Simulation summary

Boltzmann transport at a constant relaxation time (r2SCAN's bands fitted to HSE06's, with spin-orbit coupling) gives rhombohedral KInO2 [R-3m] (temperature: 600, bands: hse06, doping: 21) a peak power factor with electrons at 600 K for 10 fs of 6.6 μW/(cm K²), a peak power factor with electrons at 600 K for 10 fs along the best axis of 7.4 μW/(cm K²), a ratio of the best axis's peak power factor with electrons at 600 K to the worst axis's at that doping of 1.4, a Seebeck coefficient with 10²¹ holes per cm³ at 600 K from the bands alone of 275 μV/K, a conductivity mass with 10²¹ holes per cm³ at 600 K of 2.76 mₑ and a complexity factor with 10²¹ holes per cm³ at 600 K of 5.9.